DFT results

Si65C8N18O9 glass (at.%, ρ = 2.671 g/cm³) / r2SCAN+rVV10 (remark: a learned potential made the glass; this method failed its lab check; its conductivities tend to be low) / thermal conductivity (Allen-Feldman, 300 K): 0.854 W/(m·K) / thermal diffusivity α at room temperature: 0.441 mm²/s
amorphous Ti65Bi20Pb15 oxide / r2SCAN+rVV10 (remark: a learned potential made the glass; this method failed its lab check; its conductivities tend to be low) / thermal conductivity (Allen-Feldman, 300 K): 0.755 W/(m·K) / thermal diffusivity α at room temperature: 0.323 mm²/s
Si0.55Al0.45O1.06N0.48 glass / r2SCAN+rVV10 (remark: a learned potential made the glass; this method failed its lab check; its conductivities tend to be low) / thermal conductivity (Allen-Feldman, 300 K): 1.23 W/(m·K) / thermal diffusivity α at room temperature: 0.568 mm²/s
HfO2–TiO2–Nb2O5 glass (70.5 mol% HfO2, 24.2 mol% TiO2, 5.3 mol% Nb2O5) / r2SCAN+rVV10 (remark: a learned potential made the glass; this method failed its lab check; its conductivities tend to be low) / thermal conductivity (Allen-Feldman, 300 K): 0.852 W/(m·K) / thermal diffusivity α at room temperature: 0.337 mm²/s
amorphous Zr64Hf36 oxide / r2SCAN+rVV10 (remark: a learned potential made the glass; this method failed its lab check; its conductivities tend to be low) / thermal conductivity (Allen-Feldman, 300 K): 0.949 W/(m·K) / thermal diffusivity α at room temperature: 0.373 mm²/s
HfO2–Ta2O5–Al2O3 glass (75 mol% HfO2, 18.1 mol% Ta2O5, 6.9 mol% Al2O3) / r2SCAN+rVV10 (remark: a learned potential made the glass; this method failed its lab check; its conductivities tend to be low) / thermal conductivity (Allen-Feldman, 300 K): 0.780 W/(m·K) / thermal diffusivity α at room temperature: 0.319 mm²/s
In2O3-SnO2-Ga2O3 glass (molar ratio 69.9:23:7.1) / r2SCAN+rVV10 (remark: a learned potential made the glass; this method failed its lab check; its conductivities tend to be low) / thermal conductivity (Allen-Feldman, 300 K): 0.802 W/(m·K) / thermal diffusivity α at room temperature: 0.321 mm²/s
La0.58Hf0.42O1.04N0.45 glass / r2SCAN+rVV10 (remark: a learned potential made the glass; this method failed its lab check; its conductivities tend to be low) / thermal conductivity (Allen-Feldman, 300 K): 0.724 W/(m·K) / thermal diffusivity α at room temperature: 0.343 mm²/s
Ge36Sb26Se38 glass (at.%) / r2SCAN+rVV10 (remark: a learned potential made the glass; this method failed its lab check; its conductivities tend to be low) / thermal conductivity (Allen-Feldman, 300 K): 0.172 W/(m·K) / thermal diffusivity α at room temperature: 0.122 mm²/s
amorphous Si67Al33 oxide / r2SCAN+rVV10 (remark: a learned potential made the glass; this method failed its lab check; its conductivities tend to be low) / thermal conductivity (Allen-Feldman, 300 K): 0.915 W/(m·K) / thermal diffusivity α at room temperature: 0.527 mm²/s
ZnO–Al2O3–In2O3–SnO2 glass (45.4 mol% ZnO, 22 mol% Al2O3, 19.9 mol% In2O3, 12.8 mol% SnO2) / r2SCAN+rVV10 (remark: a learned potential made the glass; this method failed its lab check; its conductivities tend to be low) / thermal conductivity (Allen-Feldman, 300 K): 0.744 W/(m·K) / thermal diffusivity α at room temperature: 0.300 mm²/s
Bi2O3–SiO2–Nb2O5 glass (59.5 mol% Bi2O3, 27.6 mol% SiO2, 12.9 mol% Nb2O5) / r2SCAN+rVV10 (remark: a learned potential made the glass; this method failed its lab check; its conductivities tend to be low) / thermal conductivity (Allen-Feldman, 300 K): 0.506 W/(m·K) / thermal diffusivity α at room temperature: 0.253 mm²/s